According to r2SCAN with spin–orbit coupling, conduction electrons in SiO2 (space group C2221, No. 20) has a thermopower S with 1e+18 carriers/cm³ at 900 K of -560 uV/K, a thermopower S with 1e+19 carriers/cm³ at 900 K of -363 uV/K and a thermopower S with 1e+20 carriers/cm³ at 900 K of -177 uV/K.

At the HSE06 with spin–orbit coupling level, conduction electrons in LiMo2O5(AsO4) (space group Pmmn, No. 59) shows a thermopower S with 1e+18 carriers/cm³ at 900 K of -771 uV/K, a thermopower S with 1e+19 carriers/cm³ at 900 K of -572 uV/K, a thermopower S with 1e+20 carriers/cm³ at 900 K of -374 uV/K and a thermopower S with 1e+21 carriers/cm³ at 900 K of -178 uV/K.

According to HSE06 with spin–orbit coupling, conduction electrons in InAs3O9 (space group Cc, No. 9) has a thermopower S with 1e+18 carriers/cm³ at 900 K of -539 uV/K, a thermopower S with 1e+19 carriers/cm³ at 900 K of -342 uV/K and a thermopower S with 1e+20 carriers/cm³ at 900 K of -160 uV/K.

At the r2SCAN with spin–orbit coupling level, holes in the valence band of YSeS (space group Immm, No. 71) (remark: The undoped crystal's own electrons and holes change the coefficient by 10 μV/K or more up to 10¹⁸ per cm³ at 600 K and up to 10²⁰ at 900 K, and the second set's often at heavier doping and lower temperature too. Those values, of which some even have their sign reversed, hang on the gap, and on giving electrons and holes the same relaxation time. r2SCAN usually makes a gap too narrow. HSE06 gives these bands a gap of 1.24 eV) shows a thermopower S with 1e+18 carriers/cm³ at 900 K of -333 uV/K, a thermopower S with 1e+19 carriers/cm³ at 900 K of 1 uV/K, a thermopower S with 1e+20 carriers/cm³ at 900 K of 324 uV/K and a thermopower S with 1e+21 carriers/cm³ at 900 K of 145 uV/K.

At the r2SCAN with spin–orbit coupling level, holes in the valence band of LiHF2 (space group R-3m, No. 166) (remark: The holes are so heavy that they may hop rather than move in bands, which the calculation assumes) shows a thermopower S with 1e+18 carriers/cm³ at 900 K of 949 uV/K, a thermopower S with 1e+19 carriers/cm³ at 900 K of 751 uV/K, a thermopower S with 1e+20 carriers/cm³ at 900 K of 552 uV/K and a thermopower S with 1e+21 carriers/cm³ at 900 K of 355 uV/K.

According to r2SCAN with spin–orbit coupling, electrons in Li4WO5 (space group P-1) has a thermopower S with 1e+18 carriers/cm³ at 900 K of -821 uV/K, a thermopower S with 1e+19 carriers/cm³ at 900 K of -622 uV/K, a thermopower S with 1e+20 carriers/cm³ at 900 K of -424 uV/K and a thermopower S with 1e+21 carriers/cm³ at 900 K of -224 uV/K.

According to r2SCAN with spin–orbit coupling, conduction electrons in CdI2-type HfS2 (remark: The undoped crystal's own electrons and holes change the coefficient by 10 μV/K or more up to 10¹⁸ per cm³ at 900 K, and the second set's often at heavier doping and lower temperature too. Those values hang on the gap, and on giving electrons and holes the same relaxation time. r2SCAN usually makes a gap too narrow. HSE06 gives these bands a gap of 1.84 eV) has a thermopower S with 1e+18 carriers/cm³ at 900 K of -749 uV/K, a thermopower S with 1e+19 carriers/cm³ at 900 K of -562 uV/K, a thermopower S with 1e+20 carriers/cm³ at 900 K of -365 uV/K and a thermopower S with 1e+21 carriers/cm³ at 900 K of -177 uV/K.

According to HSE06 with spin–orbit coupling, electrons in SrSbSe2F (space group P4/nmm) has a thermopower S with 1e+18 carriers/cm³ at 900 K of -18 uV/K, a thermopower S with 1e+19 carriers/cm³ at 900 K of -37 uV/K, a thermopower S with 1e+20 carriers/cm³ at 900 K of -143 uV/K and a thermopower S with 1e+21 carriers/cm³ at 900 K of -115 uV/K.

At the HSE06 with spin–orbit coupling level, holes in the valence band of Ca2In2O5 (space group Ima2, No. 46) shows a thermopower S with 1e+18 carriers/cm³ at 900 K of 647 uV/K, a thermopower S with 1e+19 carriers/cm³ at 900 K of 449 uV/K, a thermopower S with 1e+20 carriers/cm³ at 900 K of 250 uV/K and a thermopower S with 1e+21 carriers/cm³ at 900 K of 64 uV/K.

According to r2SCAN with spin–orbit coupling, conduction electrons in CuTaO3 (space group C2/m, No. 12) has a thermopower S with 1e+18 carriers/cm³ at 900 K of -780 uV/K, a thermopower S with 1e+19 carriers/cm³ at 900 K of -583 uV/K, a thermopower S with 1e+20 carriers/cm³ at 900 K of -384 uV/K and a thermopower S with 1e+21 carriers/cm³ at 900 K of -179 uV/K.

According to HSE06 with spin–orbit coupling, conduction electrons in monoclinic LaVO4 has a thermopower S with 1e+18 carriers/cm³ at 900 K of -839 uV/K, a thermopower S with 1e+19 carriers/cm³ at 900 K of -641 uV/K, a thermopower S with 1e+20 carriers/cm³ at 900 K of -442 uV/K and a thermopower S with 1e+21 carriers/cm³ at 900 K of -244 uV/K.

At the HSE06 with spin–orbit coupling level, conduction electrons in Ba4Zr3TiO12 (space group I4mm, No. 107) shows a thermopower S with 1e+18 carriers/cm³ at 900 K of -724 uV/K, a thermopower S with 1e+19 carriers/cm³ at 900 K of -526 uV/K, a thermopower S with 1e+20 carriers/cm³ at 900 K of -330 uV/K and a thermopower S with 1e+21 carriers/cm³ at 900 K of -150 uV/K.

According to r2SCAN with spin–orbit coupling, electrons in Li3PS4 (space group Pmn21) has a thermopower S with 1e+18 carriers/cm³ at 900 K of -728 uV/K, a thermopower S with 1e+19 carriers/cm³ at 900 K of -530 uV/K, a thermopower S with 1e+20 carriers/cm³ at 900 K of -333 uV/K and a thermopower S with 1e+21 carriers/cm³ at 900 K of -141 uV/K.

At the HSE06 with spin–orbit coupling level, conduction electrons in TiNb2O7 (space group Cm, No. 8) shows a thermopower S with 1e+18 carriers/cm³ at 900 K of -624 uV/K, a thermopower S with 1e+19 carriers/cm³ at 900 K of -426 uV/K, a thermopower S with 1e+20 carriers/cm³ at 900 K of -230 uV/K and a thermopower S with 1e+21 carriers/cm³ at 900 K of -52 uV/K.

According to r2SCAN with spin–orbit coupling, electrons in double perovskite LiBa2ReO6 (space group Fm-3m) has a thermopower S with 1e+18 carriers/cm³ at 900 K of -743 uV/K, a thermopower S with 1e+19 carriers/cm³ at 900 K of -545 uV/K, a thermopower S with 1e+20 carriers/cm³ at 900 K of -347 uV/K and a thermopower S with 1e+21 carriers/cm³ at 900 K of -156 uV/K.

According to r2SCAN with spin–orbit coupling, holes in the valence band of LiPN2 (space group I-42d, No. 122) has a thermopower S with 1e+18 carriers/cm³ at 900 K of 825 uV/K, a thermopower S with 1e+19 carriers/cm³ at 900 K of 627 uV/K, a thermopower S with 1e+20 carriers/cm³ at 900 K of 430 uV/K and a thermopower S with 1e+21 carriers/cm³ at 900 K of 239 uV/K.

At the r2SCAN with spin–orbit coupling level, holes in the valence band of SrScO(AsO4) (space group C2/c, No. 15) shows a thermopower S with 1e+18 carriers/cm³ at 900 K of 774 uV/K, a thermopower S with 1e+19 carriers/cm³ at 900 K of 575 uV/K, a thermopower S with 1e+20 carriers/cm³ at 900 K of 376 uV/K and a thermopower S with 1e+21 carriers/cm³ at 900 K of 174 uV/K.

According to HSE06 with spin–orbit coupling, holes in Ge3N4 (space group P31c) has a thermopower S with 1e+18 carriers/cm³ at 900 K of 709 uV/K, a thermopower S with 1e+19 carriers/cm³ at 900 K of 510 uV/K, a thermopower S with 1e+20 carriers/cm³ at 900 K of 310 uV/K and a thermopower S with 1e+21 carriers/cm³ at 900 K of 96 uV/K.

At the r2SCAN with spin–orbit coupling level, holes in the valence band of SrMg2Sb2 (space group P-3m1, No. 164) (remark: The undoped crystal's own electrons and holes change the coefficient by 10 μV/K or more up to 10¹⁸ per cm³ at 900 K, and the second set's often at heavier doping and lower temperature too. Those values hang on the gap, and on giving electrons and holes the same relaxation time. r2SCAN usually makes a gap too narrow. HSE06 gives these bands a gap of 1.27 eV) shows a thermopower S with 1e+18 carriers/cm³ at 900 K of 578 uV/K, a thermopower S with 1e+19 carriers/cm³ at 900 K of 395 uV/K, a thermopower S with 1e+20 carriers/cm³ at 900 K of 208 uV/K and a thermopower S with 1e+21 carriers/cm³ at 900 K of 77 uV/K.

According to r2SCAN with spin–orbit coupling, holes in MgZnSnF6 (space group P312) has a thermopower S with 1e+18 carriers/cm³ at 900 K of 742 uV/K, a thermopower S with 1e+19 carriers/cm³ at 900 K of 543 uV/K, a thermopower S with 1e+20 carriers/cm³ at 900 K of 347 uV/K and a thermopower S with 1e+21 carriers/cm³ at 900 K of 168 uV/K.

At the r2SCAN with spin–orbit coupling level, holes in the valence band of Ag2Bi2O2SeS (space group P4mm, No. 99) (remark: The undoped crystal's own electrons and holes change the coefficient by 10 μV/K or more up to 10¹⁸ per cm³ at 600 K and up to 10¹⁹ at 900 K, and the second set's often at heavier doping and lower temperature too. Those values, of which some even have their sign reversed, hang on the gap, and on giving electrons and holes the same relaxation time. r2SCAN usually makes a gap too narrow. HSE06 gives these bands a gap of 0.92 eV) shows a thermopower S with 1e+18 carriers/cm³ at 900 K of -100 uV/K, a thermopower S with 1e+19 carriers/cm³ at 900 K of 329 uV/K, a thermopower S with 1e+20 carriers/cm³ at 900 K of 350 uV/K and a thermopower S with 1e+21 carriers/cm³ at 900 K of 172 uV/K.

At the r2SCAN with spin–orbit coupling level, holes in Sr2ZnGe2OS6 (space group P-421m) shows a thermopower S with 1e+18 carriers/cm³ at 900 K of 796 uV/K, a thermopower S with 1e+19 carriers/cm³ at 900 K of 598 uV/K, a thermopower S with 1e+20 carriers/cm³ at 900 K of 400 uV/K and a thermopower S with 1e+21 carriers/cm³ at 900 K of 201 uV/K.

At the HSE06 with spin–orbit coupling level, conduction electrons in NaCl-type CdS shows a thermopower S with 1e+18 carriers/cm³ at 900 K of -536 uV/K, a thermopower S with 1e+19 carriers/cm³ at 900 K of -350 uV/K and a thermopower S with 1e+20 carriers/cm³ at 900 K of -166 uV/K.

According to HSE06 with spin–orbit coupling, holes in the valence band of Sr5Ta4O15 (space group P-3c1, No. 165) (remark: The holes are so heavy that they may hop rather than move in bands, which the calculation assumes) has a thermopower S with 1e+18 carriers/cm³ at 900 K of 882 uV/K, a thermopower S with 1e+19 carriers/cm³ at 900 K of 683 uV/K, a thermopower S with 1e+20 carriers/cm³ at 900 K of 485 uV/K and a thermopower S with 1e+21 carriers/cm³ at 900 K of 286 uV/K.